DFT results

| crystal | symmetry | system | method | remark | result | experiment |
|---|---|---|---|---|---|---|
| AlGaZnO4 | R3m | - | r2SCAN meta-GGA | - | hole mass (harmonic mean over directions) 1.307 m_e | - |
| GeHfO7Y2 | No. 8 | 5 GPa | r2SCAN+rVV10 | doubtful | hole mass (harmonic mean over directions) 6.700 m_e | - |
| InGa3Se3S | P3m1 | at 3 GPa | LDA+SOC | - | hole mass (harmonic mean over directions) 0.216 m_e | - |
| Cu3Al2RhO6 | C2/m | - | DFT (PBEsol) | doubtful | hole mass (harmonic mean over directions) 0.993 m_e | - |
| ordered Sn0.25Ge0.25Si0.5O2 | No. 47 | +2.4% axial strain along [010] at fixed cross-section | DFT (PBEsol) | - | hole mass (harmonic mean over directions) 1.425 m_e; energy relative to the unstrained cell 7.664 meV/atom; uniaxial stress, positive in tension 11.04 GPa | - |
| GeO6Sr2Ti | No. 225 | - | DFT (PBEsol) | doubtful | hole mass (harmonic mean over directions) 1.048 m_e | - |
| ordered KCaAs0.5Sb0.5 | No. 99 | - | DFT (PBE) | doubtful | hole mass (harmonic mean over directions) 3.195 m_e | - |
| ordered Hf0.5Zr0.5S2 | No. 164 | - | DFT-LDA | - | hole mass (harmonic mean over directions) 0.600 m_e | - |
| PbBrI | - | sheet | PBE+D3(BJ) | - | hole mass (harmonic mean over directions) 1.443 m_e | - |
| MgZnSe2 | P3m1 | -1.5% biaxial strain in the (0001) plane | revTPSS | - | hole mass (harmonic mean over directions) 0.371 m_e; energy relative to the unstrained cell 4.696 meV/atom; mean in-plane stress, positive in tension -1.492 GPa | - |
| matlockite-type FISr | - | constrained to the BaFI lattice | rev-vdW-DF2 | doubtful | hole mass (harmonic mean over directions) 2.366 m_e | - |
| BGa2AlN4 | P-42m | - | rSCAN | - | hole mass (harmonic mean over directions) 0.610 m_e | - |
| HfPtSi | No. 216 | - | DFT (PBEsol) | - | hole mass (harmonic mean over directions) 0.437 m_e; shear modulus (Hill average) 71.38 GPa; Young's modulus (Hill average) 188.8 GPa; elastic constant C11 248.4 GPa; elastic constant C12 141.5 GPa | - |
| ordered Cd0.5Hg0.5ClBr | No. 11 | +1.6% axial strain along [010] at fixed cross-section | vdW-DF2 | - | hole mass (harmonic mean over directions) 1.221 m_e | - |
| ordered Cd0.5Zn0.5S | No. 115 | constrained to the CdZnSe2 lattice | DFT (PBEsol) | - | hole mass (harmonic mean over directions) 0.271 m_e | - |
| ordered In0.5Ga1.5O3 | No. 146 | +2.4% equibiaxial strain in (0001), other strain components zero | DFT (PBEsol) | - | hole mass (harmonic mean over directions) 1.633 m_e; energy relative to the unstrained cell 17.55 meV/atom; mean in-plane stress, positive in tension 11.05 GPa | - |
| B6P | No. 166 | under biaxial strain of +1.2% in the (0001) plane | WC | - | hole mass (harmonic mean over directions) 0.706 m_e; energy relative to the unstrained cell 4.079 meV/atom; mean in-plane stress, positive in tension 6.184 GPa | - |
| CsI3Pb | No. 221 | - | LDA (VWN) | - | hole mass (harmonic mean over directions) 0.114 m_e | - |
| ordered Mg0.5Zn0.5O | No. 123 | - | DFT (PBE) | - | hole mass (harmonic mean over directions) 0.762 m_e | - |
| CuPt-ordered Ga0.5Al0.5As | No. 160 | - | PBE+D3(BJ) | - | hole mass (harmonic mean over directions) 0.227 m_e | - |
| CdF4Pb | No. 123 | - | GLLB-SC | doubtful | hole mass (harmonic mean over directions) 3.062 m_e | - |
| CdTe | - | under biaxial strain of -1.2% in the (001) plane | DFT (PBE) | - | hole mass (harmonic mean over directions) 0.132 m_e; energy relative to the unstrained cell 1.235 meV/atom; mean in-plane stress, positive in tension -0.456 GPa | unstrained CdTe (zincblende, F-43m): hole mass = 0.75 m_e |
| GaP | - | under biaxial strain of -1.2% in the (001) plane | PBE+D3(BJ) | - | hole mass (harmonic mean over directions) 0.210 m_e; energy relative to the unstrained cell 2.659 meV/atom; mean in-plane stress, positive in tension -1.681 GPa | unstrained GaP (F-43m): hole mass = 0.67 m_e (300 K) |
| ordered Cd0.25Zn0.75O | No. 215 | - | MS2 | doubtful: the gap is so narrow that the bands may be inverted | hole mass (harmonic mean over directions) 0.199 m_e | - |
| rocksalt SeSr | - | -0.8% strain applied along the [110] axis | DFT (PBEsol) | - | hole mass (harmonic mean over directions) 0.403 m_e; shear modulus (Hill average) 29.47 GPa; Young's modulus (Hill average) 72.91 GPa; energy relative to the unstrained cell 0.404 meV/atom; uniaxial stress, positive in tension -0.507 GPa | - |
| ordered Mg0.5Cd0.5Ca4Se5 | No. 156 | - | r2SCAN meta-GGA | - | hole mass (harmonic mean over directions) 0.421 m_e | - |
| KNaH2Se2 | Pm | on the lattice of KNaH2S2 | revPBE | - | hole mass (harmonic mean over directions) 0.721 m_e | - |
| As2CaZn2 | No. 164 | - | DFT-LDA | - | hole mass (harmonic mean over directions) 0.143 m_e | - |
| smithsonite (ZnCO3) | R-3c | +3% biaxial strain in the (10-10) plane | DFT (PBEsol) | - | hole mass (harmonic mean over directions) 1.528 m_e; energy relative to the unstrained cell 8.717 meV/atom; mean in-plane stress, positive in tension 5.266 GPa | - |
| GeSiO4 | Cmmm | - | r2SCAN meta-GGA | - | hole mass (harmonic mean over directions) 1.296 m_e | - |
| BGa2N4Y | No. 6 | - | mBJ | - | hole mass (harmonic mean over directions) 1.237 m_e | - |
| BGaP2 | No. 115 | - | GLLB-SC | - | hole mass (harmonic mean over directions) 0.259 m_e | - |